Calculated properties

formula; space group; case; method; remark; result
Sr4GeSeBr2; P2/m; lattice fixed to that of Sr4GeSeI2; r²SCAN; -; median photon energy of the optical transitions 3.138 eV
ZnAlPS; R3m; neutral S vacancy (V_S), sulfur-rich environment; r²SCAN; -; "formation energy of the unrelaxed defect 4.62 eV; ΔM_net 0.0 μB"
HfSnS4; P-3m1; -; HSE06+D3; -; net magnetic moment μ 0.0 μB per atom
alpha-BaZn2As2; Pnma; temp. 300 K; r²SCAN; -; "κL 2.2 W m⁻¹ K⁻¹; isotopically pure lattice thermal conductivity 2.2 W m⁻¹ K⁻¹; κ_lat (grain size 100 nm) 1.6 W m⁻¹ K⁻¹; lattice thermal diffusivity αL 1.3 mm²/s; volumetric heat capacity at constant volume 1.72 MJ/(m³ K); heat-capacity-weighted mean anharmonic linewidth relative to frequency (%) 1.9"
TiTa2Nb5C4; P3m1; W substituting for Ti, 1 in 4; r²SCAN; -; "cell length a 3.114 Å; cell parameter along the c axis 19.82 Å; average distance from the dopant site to its 3 nearest neighbors 2.121 Å; volume change per atom -0.222 %"
MoO3 (molybdenum trioxide); Pnma; (001)-oriented surface; r²SCAN+U; -; surface energy 0.3 J/m2
Ba3FeO4; R-3c; -; r²SCAN+U; -; "per-atom electron population of the occupied Ba(5p) states 5.9; band center ε_5p − E_VBM of occupied Ba states -11.45 eV; per-atom electron population of the occupied Fe(3d) states 6.2; band center ε_3d − E_VBM of occupied Fe states -3.33 eV; per-atom electron population of the occupied O(2p) states 5.3; band center ε_2p − E_VBM of occupied O states -1.83 eV"
MoPt; Amm2; -; r²SCAN; -; "average net Bader charge per Mo atom 0.76 e; average net Bader charge per Pt atom -0.76 e"
Tl3Cd2MnCl9; P-3m1; -; r²SCAN+U+rVV10; -; energy offset ΔE to the next same-spin valence band 0.23 eV
SrZn3; Pmmn; -; r²SCAN; -; (ρλ)_max (worst transport axis) 42.0 ×10⁻¹⁶ Ω m²
NaTl2GaBr4; P2/m; -; r²SCAN + SOC; -; "valence-band spin-splitting energy 0.00 meV; linear-in-k valence-band spin-splitting parameter 0.00 eV Å; energy separation of the spin-split conduction bands 0.00 meV; linear spin-splitting coefficient of the conduction band 0.00 eV Å"
Ti3CoAu; Cmcm; -; r²SCAN; -; "average net Bader charge per Ti atom 1.13 e; average net Bader charge per Co atom -1.51 e; average net Bader charge per Au atom -1.88 e"
Nb28.57O71.43 glass; -; Ag at an interstitial site (Ag_i), average over sites; HSE; "this method failed its lab check; a learned potential made the glass; the carrier often lies away from the defect"; "(+1/0) thermodynamic transition level above the valence band edge 3.94 eV; (+1/0) thermodynamic transition level below the conduction band edge 0.37 eV; (0/-1) thermodynamic transition level above the valence band edge 4.00 eV; (0/-1) thermodynamic transition level below the conduction band edge 0.31 eV; (+1/-1) thermodynamic transition level above the valence band edge 3.97 eV; (+1/-1) thermodynamic transition level below the conduction band edge 0.34 eV"
MgAg2Au; F-43m; -; r²SCAN; -; "lightness (L*) 93; CIELAB red-green coordinate a* 3; b* (CIELAB color) 14; colour coordinate C* (CIELAB) 14"
RbMnIO6; P312; -; r²SCAN shifted to the HSE06 gap; -; "n(E ⊥ c) at 589 nm 1.99; index of refraction along c at a wavelength of 589 nm 1.80"
MoSi2(001) [I4/mmm]/Bi2O2Se(103) [I4/mmm] interface; -; -; r²SCAN+rVV10; -; shortest interfacial contact distance 1.67 Å
BaGaSb3; Cc; -; r²SCAN+rVV10; -; "hull distance 114 meV per atom; energy of cohesion 3.24 eV per atom; crystallographic density Dx 5.60 g/cm^3; formation energy E_f calculated with spin–orbit coupling (SOC) -0.511 eV per atom"
FeCo2Al4; I4/mmm; -; r²SCAN; -; net magnetic moment μ 0.0 μB per atom
Mg2SnBr6; P-31m; -; r²SCAN+rVV10; -; "electron DOS mass mde 1.7 m₀; effective DOS Nc (T = 300 K) 5.5e+19 cm⁻³; energy difference between the first and second conduction bands 0.70 eV; hole effective mass mh* 1.6 m₀; DOS effective mass m*_DOS (holes) 2.0 m₀; effective density of states at the valence band edge at room temperature 6.9e+19 cm⁻³"
CoB4O7 (cobalt tetraborate); Cmcm; -; r²SCAN+U; -; "hull distance 24 meV per atom; crystallographic density Dx 3.91 g/cm^3"
Li4CrAsO6; C2; -; r²SCAN+U; -; ΔEf -2.2 eV per atom
Na3Cu2IrO6; C2/m; -; r²SCAN+U; -; "hull distance 29 meV per atom; crystallographic density Dx 6.16 g/cm^3; formation energy E_f calculated with spin–orbit coupling (SOC) -1.278 eV per atom"
TlLaCr2O8; P4/nnc; -; r²SCAN shifted to the HSE06 gap; -; "RI (long-wavelength limit) 2.18; ε∞ 4.75; refractive index at 589 nm 2.28; Δn (long-wavelength limit) 0.011; Δn(589 nm) 0.014; νd 15"
Tl6Te3S; C2/m; (010) surface; r²SCAN+rVV10; -; surface energy 0.3 J/m2
PdSiSe3; C2/m; (20-1) surface, ending in Se over Pd; r²SCAN+rVV10; -; surface energy 0.2 J/m2
CuGeO3; R3c; -; PBEsol+SOC; -; "electronic DOS in a window of about ±0.2 eV centered on the Fermi energy 0.449 states/eV per atom; max. atomic spin moment ms 0.606 μB; largest orbital moment magnitude on any atom 0.080 μB"
YNiAl3; Pnma; -; rSCAN; -; electronic DOS in a window of about ±0.4 eV centered on the Fermi energy 0.420 states/eV per atom
Gd2RuO6; C2/c; -; r²SCAN and HSE06; -; frequency of the highest polar LO mode 817 cm-1
Sc2HfN2; R-3m; (01-12)-oriented surface, Sc-terminated, with N beneath; r²SCAN; -; work function Φ 3.1 eV
Ac2FeN3; Immm; -; r²SCAN; -; "electron DOS mass mde 1.3 m₀; effective DOS Nc (T = 300 K) 3.6e+19 cm⁻³; CB1–CB2 separation within the CBM spin channel 0.21 eV; hole effective mass mh* 1.2 m₀; DOS effective mass m*_DOS (holes) 2.8 m₀; effective density of states at the valence band edge at room temperature 1.2e+20 cm⁻³"
RbFeSbF6; P1; -; r²SCAN+U; -; "hull distance 84 meV per atom; crystallographic density Dx 4.09 g/cm^3; formation energy E_f calculated with spin–orbit coupling (SOC) -2.591 eV per atom"
melilite-type Ba2FeGe2O7; -; -; r²SCAN+U; -; "EFG Vzz (Ba) -11.2 ×10²¹ V/m²; EFG asymmetry parameter η at the Ba site 0.23; Ba NQCC (absolute value) 63.7 MHz; maximum barium nuclear quadrupole resonance (NQR) frequency 32.1 MHz; EFG Vzz (Fe) -14.6 ×10²¹ V/m²; EFG asymmetry parameter η at the Fe site 0.00"